## PdPtTeO₆ (P3̄1c)
DFT-r2SCAN results
size of the spin moment per palladium atom with spin-orbit interaction included: 1.29 Bohr magnetons

## Fr₂Pu₂O₇ (C2/m)
r2SCAN+U results
size of the spin moment per plutonium atom with spin-orbit interaction included: 1.63 Bohr magnetons

## Ag3ReI2Br6 (C2/m)
r2SCAN+rVV10 results
size of the spin moment per rhenium atom with spin-orbit interaction included: 1.60 Bohr magnetons
net spin magnetic moment including spin–orbit interaction: 1.98 μB per formula unit

## Rb₂MgUTe₄ (P2/m)
r2SCAN+rVV10 results
size of the spin moment per uranium atom with spin-orbit interaction included: 2.08 Bohr magnetons
net spin magnetic moment including spin–orbit interaction: 1.93 μB per formula unit

## Ta₂NbFe₃ (P4/mmm)
DFT-r2SCAN results
size of the spin moment per tantalum atom with spin-orbit interaction included: 0.33 Bohr magnetons
size of the spin moment per niobium atom with spin-orbit interaction included: 0.35 Bohr magnetons
net spin magnetic moment including spin–orbit interaction: 3.08 μB per formula unit

## TlZnF6 (R-3)
DFT-r2SCAN results
size of the spin moment per zinc atom with spin-orbit interaction included: 0.25 Bohr magnetons
net spin magnetic moment including spin–orbit interaction: 1.00 μB per formula unit

## K₂NpSnS₄ (P2/m)
r2SCAN+rVV10 results
size of the spin moment per neptunium atom with spin-orbit interaction included: 2.83 Bohr magnetons

## K₃PuSb₂Se₆ (C2/m)
r2SCAN+rVV10 results
size of the spin moment per plutonium atom with spin-orbit interaction included: 4.66 Bohr magnetons

## Ni₂PaTeO₈ (Cmmm)
r2SCAN+U results
size of the spin moment per nickel atom with spin-orbit interaction included: 1.57 Bohr magnetons
net spin magnetic moment including spin–orbit interaction: 3.05 μB per formula unit

## Tl₂Mn₂VTe₆ (C2/m)
r2SCAN+rVV10 results
size of the spin moment per manganese atom with spin-orbit interaction included: 3.94 Bohr magnetons
size of the spin moment per vanadium atom with spin-orbit interaction included: 2.21 Bohr magnetons
size of the spin moment per tellurium atom with spin-orbit interaction included: 0.15 Bohr magnetons
net spin magnetic moment including spin–orbit interaction: 9.43 μB per formula unit

## Na₂AgIrF₈ (P2/m)
DFT-r2SCAN results
size of the spin moment per silver atom with spin-orbit interaction included: 0.44 Bohr magnetons

## ZnCrPa₂O₈ (C2/m)
DFT-r2SCAN results
size of the spin moment per chromium atom with spin-orbit interaction included: 1.65 Bohr magnetons

## Pd₂PtAu (P4/mmm)
DFT-r2SCAN results
size of the spin moment per palladium atom with spin-orbit interaction included: 0.07 Bohr magnetons
size of the spin moment per platinum atom with spin-orbit interaction included: 0.09 Bohr magnetons
net spin magnetic moment including spin–orbit interaction: 0.24 μB per formula unit

## SrZnPuO₅ (C2/c)
DFT-r2SCAN results
size of the spin moment per plutonium atom with spin-orbit interaction included: 1.81 Bohr magnetons

## U₂Pu₃NbN₆ (C2/m)
DFT-r2SCAN results
size of the spin moment per uranium atom with spin-orbit interaction included: 0.63 Bohr magnetons
size of the spin moment per plutonium atom with spin-orbit interaction included: 4.19 Bohr magnetons
size of the spin moment per niobium atom with spin-orbit interaction included: 0.34 Bohr magnetons
net spin magnetic moment including spin–orbit interaction: 12.80 μB per formula unit

## Rb₃PbCr₂Cl₉ (C2)
r2SCAN+U+rVV10 results
size of the spin moment per chromium atom with spin-orbit interaction included: 3.44 Bohr magnetons
net spin magnetic moment including spin–orbit interaction: 7.99 μB per formula unit